DFT results

Q: What does r²SCAN give for K2H2Se (space group C2/c, No. 15)?
A: The E above hull is 0.0 meV atom⁻¹, the E_coh per atom is 2.56 eV atom⁻¹ and the density is 2.32 g/cc.

Q: What does r²SCAN give for Hf2CoRhSb2 (space group Pm)?
A: The E above hull is 13 meV atom⁻¹, the E_coh per atom is 5.53 eV atom⁻¹, the density is 10.87 g/cc and the DFT+SOC formation energy is -0.859 eV atom⁻¹.

In the lab, FeK2F5 (orthorhombic, Pn2_1a, Pna21) shows a density of 3.16 g/cm³ (measured density).
Task: estimate the r2SCAN+U result for FeK2F5 (space group Pnma, No. 62).
Answer: E above hull 0.0 meV atom⁻¹ and density 3.18 g/cc

Q: What does r²SCAN give for HfNa2Ge2O7 (space group P-1, No. 2)?
A: The E above hull is 0.0 meV atom⁻¹, the E_coh per atom is 5.42 eV atom⁻¹, the density is 5.00 g/cc and the DFT+SOC formation energy is -2.402 eV atom⁻¹.

Task: estimate the r2SCAN+rVV10 result for C12H10N10Zn (space group P-1).
Answer: E above hull 275 meV atom⁻¹, E_coh per atom 4.93 eV atom⁻¹ and density 1.76 g/cc

Task: estimate the r²SCAN result for AgEuP4O12 (space group P21/c, No. 14).
Answer: E above hull 0.0 meV atom⁻¹, E_coh per atom 5.28 eV atom⁻¹ and density 4.07 g/cc

Task: estimate the r2SCAN+rVV10 result for CsInGa2I8 (space group R-3).
Answer: E above hull 14 meV atom⁻¹, E_coh per atom 2.55 eV atom⁻¹, density 4.50 g/cc and DFT+SOC formation energy -0.776 eV atom⁻¹

Q: What does r2SCAN+U give for CuPdPuO6 (space group P-1)?
A: The E above hull is 108 meV atom⁻¹, the density is 7.91 g/cc and the DFT+SOC formation energy is -1.540 eV atom⁻¹.

Q: What does r2SCAN+U give for Np2BaCs2O7 (space group I4/mmm, No. 139)?
A: The E above hull is 8 meV atom⁻¹ and the density is 7.18 g/cc.

Q: What does r2SCAN+rVV10 give for Np3LaK4Te8 (space group R-3m, No. 166)?
A: The E above hull is 0.0 meV atom⁻¹, the E_coh per atom is 4.18 eV atom⁻¹, the density is 5.66 g/cc and the DFT+SOC formation energy is -1.467 eV atom⁻¹.

Q: What does r²SCAN give for novgorodovaite (Ca2(C2O4)Cl2·2H2O)?
A: The E above hull is 2 meV atom⁻¹, the E_coh per atom is 4.83 eV atom⁻¹ and the density is 2.43 g/cc.

Task: estimate the r2SCAN+rVV10 result for C12H8Br2CuN4Se2 (space group P-1).
Answer: E above hull 331 meV atom⁻¹, E_coh per atom 4.86 eV atom⁻¹ and density 2.70 g/cc

In the lab, Al2CoO4 (Fd-3m) shows a density of 4370 kg/m³, or 4.37 g/cm³ (291 K).
Task: estimate the r2SCAN+U result for Al2CoO4 (space group Fd-3m, No. 227).
Answer: E above hull 0.0 meV atom⁻¹ and density 4.41 g/cc

Q: What does r2SCAN+rVV10 give for Tl5AtBr8 (space group I-4)?
A: The E above hull is 25 meV atom⁻¹, the density is 6.54 g/cc and the DFT+SOC formation energy is -0.678 eV atom⁻¹.

Q: What does r2SCAN+U give for Cr3MnO8 (space group Cmc21, No. 36)?
A: The E above hull is 121 meV atom⁻¹ and the density is 4.51 g/cc.

Q: What does r2SCAN+rVV10 give for C14H12N2O6Zn (space group C2/c, No. 15)?
A: The E above hull is 207 meV atom⁻¹, the E_coh per atom is 5.09 eV atom⁻¹ and the density is 1.91 g/cc.